{"compound": "PtSe (0001)", "space_group": "R-3m", "method": "the study of adsorption in BEEF-vdW (on RPBE's structures)", "BEEF-vdW ensemble uncertainty in the O adsorption energy [eV]": 0.06, "BEEF-vdW ensemble standard deviation of the OOH adsorption energy [eV]": 0.26, "standard deviation of E_ads(O) − E_ads(OOH) over the BEEF-vdW ensemble [eV]": 0.20}
{"compound": "K2N3", "space_group": "Fdd2", "method": "r2SCAN+rVV10", "electric field gradient Vzz at K [×10²¹ V/m²]": -1.38, "quadrupole asymmetry parameter for potassium": 0.66, "abs(CQ) for K [MHz]": 2.00, "highest pure quadrupole resonance frequency of potassium [MHz]": 1.07}